First-principles data

Crystal; Space group; Functional; Volume [Å³/atom]
Mg2SnCdS4; C2/m; LDA; 19.4